| Formula | Symmetry | Case | experimental value | Theory | Remark | Calculated E_g [eV] |
|---|---|---|---|---|---|---|
| SnCl2F2 | I4/mmm | - | - | HSE06 | - | 3.75 |
| CsCa3I6 | P-1 | - | - | r2SCAN+rVV10 | - | 1.43 |
| MgS | P63mc | - | - | r²SCAN | - | 4.15 |
| Cs3KCl4 | Pm-3m | - | - | PBE | - | 4.68 |
| Rb2SrHgSb2 | Pmc21 | - | - | r2SCAN+rVV10 | - | 0.30 |
| dolomite (CaMgC2O6) | - | - | - | PBE0@PBE | - | 8.06 |
| Na2Se2 | P63/mmc | - | - | HSEsol | - | 1.42 |
| Si7AsH7 | Pm | - | - | HSE06 | - | 2.18 |
| ZrS | P4/nmm | +2.25% shear deformation between [100] and [001] | unstrained ZrS (NaCl type, Fm-3m): band gap 0 eV (a metal, no gap) | AM05 | - | 0.00 |
| Li4Cl3Br | R-3m | - | - | HSE06 | - | 6.32 |
| KNa4H4F | I4/m | - | - | r2SCAN+rVV10 | - | 4.45 |
| zinc-blende ZnSe | F-43m | - | band gap 2.67 eV (zincblende) | GW (G₀W₀@PBE) | - | 2.39 |
| YAlN2 | P3m1 | at 1.5 GPa | - | PBE | - | 1.83 |
| KZnSb | P63/mmc | - | - | HSE06 | - | 1.25 |
| ScGaN2 | P3m1 | - | - | r²SCAN | - | 2.59 |
| CuCdGeSi2As5 | P1 | - | - | HSE06 | - | 0.89 |
| Sb2Te2S | P-3m1 | - | - | HSE06 | - | 0.51 |
| antifluorite Mg2Ge | Fm-3m | - | band gap 0.54 eV (antifluorite, 298 K, indirect) | HSE06 | - | 0.52 |
| Pb2OF4 | C2/c | - | - | HSE06 | - | 2.33 |
| TiGe2 | Immm | (010) surface, 3.5 Å film | bulk TiGe2 (Fddd): band gap 0 eV (metallic, no gap) | r²SCAN | - | 0.00 |
| MnCo2C | Cmcm | - | - | r²SCAN | - | 0.00 |
| rocksalt CaS | - | - | band gap 4.41 eV | GW (G₀W₀@PBE) | - | 4.04 |
| Be2P2Se6 | R-3 | - | - | HSE06 | - | 2.25 |
| ZrTiI4 | Pmn21 | - | - | HSE06 | - | 1.08 |
| TiRhIrAl | P4mm | - | - | PBE | - | 0.00 |
| HoMg3Au4 | Im-3m | - | - | vdW-DF3-opt2 | 4f levels left out | 0.00 |
| GaAl2 | P-3m1 | under biaxial strain of +2.4% in the (0001) plane, other dimensions fixed | - | r²SCAN | - | 0.00 |
| CuAu-ordered InGaP2 | P-4m2 | - | InGaP2 (phase not stated): band gap 1.86 eV (lattice-matched to GaAs; varies with ordering) | HSE03 | - | 1.67 |
| Ga2AlN2Sb | Imm2 | - | - | HSEsol | - | 0.00 |
| AgNCO | R3m | - | - | r²SCAN | - | 2.13 |
| DyCu4In | F-43m | - | - | r²SCAN | 4f levels left out | 0.00 |
| zincblende ZnS | - | biaxial ε_∥ = +1%, (001) plane | unstrained ZnS (sphalerite, F-43m): band gap 3.6 eV (at Γ) | HSE06@PBE | - | 3.30 |